DFT results

| Crystal | Space group | Method | Remark | Result |
|---|---|---|---|---|
| monoclinic Sn₂Ge₂Se₃Te | Pm, No. 6 | rev-vdW-DF2 | - | unit cell volume (8 atoms) 213.4 Å³ |
| orthorhombic MnW₃Co₂Ni₂ | Fmm2, No. 42 | LDA | - | unit cell volume 382.3 Å³; number of formula units Z 4 |
| monoclinic Tl₃TeCl | C2/m, No. 12 | rVV10 | - | unit cell volume 715.0 Å³; number of atoms in the cell 20; volume per atom 35.75 Å³ |
| monoclinic CdP₄ | P2₁/c, No. 14 | BLYP | - | unit cell volume 227.5 Å³; number of formula units Z 2; volume per atom 22.75 Å³ |
| triclinic Mg₄GeN₄ | P-1, No. 2 | HSE06 | - | unit cell volume 206.6 Å³; number of formula units Z 2 |
| Sc2InAl2N5 | I4mm | HSEsol | - | unit cell volume 206.2 Å³; number of formula units Z 2 |
| orthorhombic Ba₂Ru₂N₃F₃ | Fmm2, No. 42 | PET-OMAD-S (machine-learned potential) | - | unit cell volume (40 atoms) 746.0 Å³ |
| MnCo2Ga2 | P-3m1 | PBE | - | unit cell volume (Z = 1) 67.95 Å³ |
| marcasite FeS₂ | Pnnm, No. 58 | r²SCAN | - | unit cell volume 80.84 Å³; number of formula units Z 2 |
| Sr3CaBr6Cl2 | C2/m | r²SCAN+rVV10 | - | unit cell volume 826.6 Å³; number of formula units Z 2 |
| trigonal Zr₃Pt₁₀Au₂ | P3m1, No. 156 | PBEsol | - | unit cell volume 963.0 Å³; number of formula units Z 4 |
| Ta2Mn | I4/mcm | HISS | doubtful | unit cell volume (12 atoms) 205.0 Å³ |
| monoclinic ZrO₂ | - | rigid-ion Morse (force field) | - | unit cell volume (Z = 4) 141.6 Å³ |
| rhombohedral Mo₂SSe₂Te | R3m, No. 160 | r²SCAN+D3(BJ) | - | unit cell volume (hexagonal axes, 18 atoms) 374.6 Å³ |
| tetragonal Be₂STe | I-42d, No. 122 | r²SCAN | - | unit cell volume 291.0 Å³; number of formula units Z 4 |
| Bi3InS6 | Cmc21 | PET-MAD-S 1.6 (machine-learned potential) | - | unit cell volume 1024 Å³; number of formula units Z 4 |
| triclinic Cs₄TcSiS₆ | P1, No. 1 | r²SCAN+rVV10 | - | unit cell volume 394.9 Å³; number of atoms in the cell 12 |
| orthorhombic TiRh | Cmcm, No. 63 | r²SCAN | - | unit cell volume (Z = 8) 241.3 Å³ |
| tetragonal Mn₄Pd₃Pt | P4/mmm, No. 123 | r²SCAN | not the ground state | unit cell volume 120.1 Å³; number of formula units Z 1; volume per atom 15.02 Å³ |
| ScYN2 | P4/mmm | PBE | - | unit cell volume 52.96 Å³; number of atoms in the cell 4; volume per atom 13.24 Å³ |
| orthorhombic PtAuAg₂Zn₄ | Pmmm, No. 47 | PET-OMat-S (machine-learned potential) | doubtful: it relaxed to a cell whose proportions differ from the given one's by over 8% | unit cell volume (Z = 1) 126.6 Å³ |
| GdBi3O6 | Pnna | r²SCAN+rVV10 | - | unit cell volume (Z = 8) 1337 Å³ |
| Fe3Pt | P2/m | PET-OMat-S (machine-learned potential) | - | unit cell volume (4 atoms) 52.05 Å³; volume per atom 13.01 Å³ |
| Na2NiHfO4 | C2/c | r²SCAN+U | - | unit cell volume 361.9 Å³; number of atoms in the cell 32 |